GdAl₂₂O₃₄ [#2] | DFT (r2SCAN) | volume of the unit cell (Z = 1): 609.3 Å³ | volume per atom: 10.69 Å³
Mn₃Pt₇ [#12] | DFT (r2SCAN) | unit cell volume (20 atoms): 299.0 Å³
Mg3ZnO4 [Pm] | MACE-MPA-0 (machine-learned potential) | cell volume V: 97.42 Å³ | number of formula units Z: 1
Sc2As [P4/nmm] | r2SCAN+D3(BJ)-ATM | unit cell volume: 117.2 Å³ | number of atoms in the cell: 6